{"formula": "monoclinic KLiPuO3", "sg": "P21/m", "xc": "DFT-r2SCAN", "Js [T]": 0.49}
{"formula": "cubic BaSrCeFeO6", "sg": "F-43m", "xc": "r2SCAN+U", "Js [T]": 0.33, "degree of spin polarisation at the Fermi energy [%]": 100}
{"formula": "monoclinic CsAmW2O8", "sg": "C2/c", "xc": "DFT-r2SCAN", "Js [T]": 0.41}
{"formula": "Cu5Cr2O10", "sg": "P-1", "xc": "DFT-r2SCAN", "Js [T]": 0.17, "degree of spin polarisation at the Fermi energy [%]": -100}
{"formula": "trigonal Ba6Rh2Ag", "sg": "P-31m", "xc": "DFT-r2SCAN", "Js [T]": 0.010, "degree of spin polarisation at the Fermi energy [%]": -28}
{"formula": "monoclinic LaFeGa", "sg": "C2/m", "xc": "DFT-r2SCAN", "Js [T]": 0.31, "degree of spin polarisation at the Fermi energy [%]": -25}
{"formula": "Sr3AlTi2O9", "sg": "P-3m1", "xc": "DFT-r2SCAN", "Js [T]": 0.064, "degree of spin polarisation at the Fermi energy [%]": -51}
{"formula": "Fe2Ni6Pt", "sg": "C2/m", "xc": "DFT-r2SCAN", "Js [T]": 1.22, "degree of spin polarisation at the Fermi energy [%]": -66}